Within PBEsol+DMFT, MnRh2 (C2/m) (on the lattice of MnPd2) is found to have a largest lasting moment of a d shell in the paramagnet of 3.839 μB and a largest instantaneous moment of a d shell of 3.972 μB.
Within PBEsol+DMFT, a (001) slab of FeRh<sub>2</sub>Al<sub>8</sub> (thickness: approx. 11 Å, indexing: ordered cell, substitution: Si for outermost Al) is found to have a largest lasting moment of a d shell in the paramagnet of 1.006 μB, a largest instantaneous moment of a d shell of 1.893 μB and a mass enhancement of the quasiparticles of 1.853.
Within PBEsol+DMFT, D03 triiron silicide is found to have a largest lasting moment of a d shell in the paramagnet of 2.308 μB and a largest instantaneous moment of a d shell of 2.582 μB.
Within PBEsol+DMFT, hexagonal Al<sub>2</sub>CoSn (P6<sub>3</sub>/mmc) is found to have a largest lasting moment of a d shell in the paramagnet of 0.087 μB, a largest instantaneous moment of a d shell of 1.351 μB and a mass enhancement of the quasiparticles of 1.172.
HfZr3V4Sn4 (Amm2) was studied in PBEsol+DMFT, where its largest lasting moment of a d shell in the paramagnet equals 0.400 μB, its largest instantaneous moment of a d shell equals 1.982 μB and its mass enhancement of the quasiparticles equals 1.337.
hexagonal CrV<sub>2</sub>WN<sub>4</sub> (P-6m2) was studied in PBEsol+DMFT, where its largest lasting moment of a d shell in the paramagnet equals 0.537 μB, its largest instantaneous moment of a d shell equals 1.988 μB and its mass enhancement of the quasiparticles equals 1.342.
trigonal CoPdAu<sub>2</sub>In (P3m1) (-2% [0001] uniaxial strain) was studied in PBEsol+DMFT, where its largest lasting moment of a d shell in the paramagnet equals 1.914 μB and its largest instantaneous moment of a d shell equals 1.988 μB.
MgZnMo2As4 (P-3m1) was studied in PBEsol+DMFT, where its largest lasting moment of a d shell in the paramagnet equals 0.132 μB, its largest instantaneous moment of a d shell equals 1.796 μB and its mass enhancement of the quasiparticles equals 1.170.
monoclinic SrMnCl<sub>4</sub> (P2/m) was studied in PBEsol+DMFT, where its largest lasting moment of a d shell in the paramagnet equals 4.883 μB and its largest instantaneous moment of a d shell equals 4.895 μB.
Within PBEsol+DMFT, tetragonal TiPt<sub>5</sub>P (P4/mmm) is found to have a largest lasting moment of a d shell in the paramagnet of 0.222 μB, a largest instantaneous moment of a d shell of 1.562 μB and a mass enhancement of the quasiparticles of 1.110.
cubic ordered NiSn<sub>1.25</sub>Ge<sub>0.75</sub> (P-43m) (+0.8% [001] uniaxial strain) was studied in PBEsol+DMFT, where its largest lasting moment of a d shell in the paramagnet equals 0.042 μB, its largest instantaneous moment of a d shell equals 0.955 μB and its mass enhancement of the quasiparticles equals 1.133.
Within PBEsol+DMFT, aluminum on the nickel site (Al<sub>Ni</sub>) in L10 NiPt (P4/mmm) (1 out of 16) is found to have a largest lasting moment of a d shell in the paramagnet of 0.423 μB and a largest instantaneous moment of a d shell of 1.070 μB.
Within PBEsol+DMFT, indium on the tin site (In<sub>Sn</sub>) (site 1 of 3) in hexagonal TiFe<sub>6</sub>Sn<sub>6</sub> (P6/mmm) (1 out of 18) (remark: not the ground state) is found to have a largest lasting moment of a d shell in the paramagnet of 1.679 μB and a largest instantaneous moment of a d shell of 2.258 μB.
Within PBEsol+DMFT, CoPd (Pmma) (+1.5% biaxial strain in the (001) plane) is found to have a largest lasting moment of a d shell in the paramagnet of 1.720 μB and a largest instantaneous moment of a d shell of 1.926 μB.
tetragonal LaNi<sub>2</sub>O<sub>4</sub> (I4<sub>1</sub>/a) was studied in PBEsol+DMFT, where its largest lasting moment of a d shell in the paramagnet equals 1.345 μB and its largest instantaneous moment of a d shell equals 1.600 μB.
Heusler-type trimanganese silicide was studied in PBEsol+DMFT (remark: doubtful: the result may owe much to the strain of another method's geometry), where its largest lasting moment of a d shell in the paramagnet equals 2.232 μB and its largest instantaneous moment of a d shell equals 2.705 μB.
Within PBEsol+DMFT, VNbCN (P4/nmm) is found to have a largest lasting moment of a d shell in the paramagnet of 0.200 μB, a largest instantaneous moment of a d shell of 1.775 μB and a mass enhancement of the quasiparticles of 1.213.
tetragonal LaRu<sub>2</sub>Ge<sub>2</sub> (I4/mmm) was studied in PBEsol+DMFT, where its largest lasting moment of a d shell in the paramagnet equals 0.072 μB, its largest instantaneous moment of a d shell equals 1.466 μB and its mass enhancement of the quasiparticles equals 1.097.
Within PBEsol+DMFT, a tetragonal ordered CoGa<sub>0.8</sub>Al<sub>0.2</sub>(101) slab (P4/mmm) (thickness t = 8.3 Å) is found to have a largest lasting moment of a d shell in the paramagnet of 1.063 μB, a largest instantaneous moment of a d shell of 1.625 μB and a mass enhancement of the quasiparticles of 2.462.
Within PBEsol+DMFT, trigonal Ba<sub>2</sub>TiMnSe<sub>6</sub> (P-3m1) (remark: not the ground state) is found to have a largest lasting moment of a d shell in the paramagnet of 3.159 μB and a largest instantaneous moment of a d shell of 3.394 μB.
trigonal SrRu<sub>2</sub>O<sub>6</sub> (P-31m) was studied in PBEsol+DMFT, where its largest lasting moment of a d shell in the paramagnet equals 0.811 μB, its largest instantaneous moment of a d shell equals 1.865 μB and its mass enhancement of the quasiparticles equals 1.963.
FeGe2 (I4/mcm) (+1.5% shear strain between [110] and [001]) was studied in PBEsol+DMFT, where its largest lasting moment of a d shell in the paramagnet equals 0.790 μB, its largest instantaneous moment of a d shell equals 1.828 μB and its mass enhancement of the quasiparticles equals 2.245.
The (100) surface of NbFeNi2 (I4/mmm) (7.2 Å film) was studied in PBEsol+DMFT, where its largest lasting moment of a d shell in the paramagnet equals 2.544 μB and its largest instantaneous moment of a d shell equals 2.743 μB.
Within PBEsol+DMFT, orthorhombic Ti<sub>2</sub>WAl<sub>5</sub> (Pmmm) is found to have a largest lasting moment of a d shell in the paramagnet of 0.108 μB, a largest instantaneous moment of a d shell of 1.622 μB and a mass enhancement of the quasiparticles of 1.075.
Within PBEsol+DMFT, Mg5BeNiS8 (Immm) is found to have a largest lasting moment of a d shell in the paramagnet of 0.000 μB and a largest instantaneous moment of a d shell of 1.046 μB.
Within PBEsol+DMFT, Ti2CdBr4 (C2/m) is found to have a largest lasting moment of a d shell in the paramagnet of 0.225 μB, a largest instantaneous moment of a d shell of 1.607 μB and a mass enhancement of the quasiparticles of 1.344.
NaBa4CuC2O10 (I-42m) (at 12 GPa) was studied in PBEsol+DMFT, where its largest lasting moment of a d shell in the paramagnet equals 0.011 μB and its largest instantaneous moment of a d shell equals 0.812 μB.
Within PBEsol+DMFT, rhombohedral Cu<sub>2</sub>TiCl<sub>6</sub> (R3) is found to have a largest lasting moment of a d shell in the paramagnet of 0.000 μB and a largest instantaneous moment of a d shell of 1.305 μB.
TiSnS4 (P2221) was studied in PBEsol+DMFT, where its largest lasting moment of a d shell in the paramagnet equals 0.000 μB and its largest instantaneous moment of a d shell equals 1.470 μB.
Within PBEsol+DMFT, Ta2VGe6 (C222) is found to have a largest lasting moment of a d shell in the paramagnet of 0.336 μB, a largest instantaneous moment of a d shell of 1.923 μB and a mass enhancement of the quasiparticles of 1.151.
Within PBEsol+DMFT, A15 niobium is found to have a largest lasting moment of a d shell in the paramagnet of 0.189 μB, a largest instantaneous moment of a d shell of 1.763 μB and a mass enhancement of the quasiparticles of 1.135.
tetragonal Pt<sub>12</sub>Ni<sub>3</sub>Cu (P4/mmm) was studied in PBEsol+DMFT, where its largest lasting moment of a d shell in the paramagnet equals 0.464 μB and its largest instantaneous moment of a d shell equals 1.067 μB.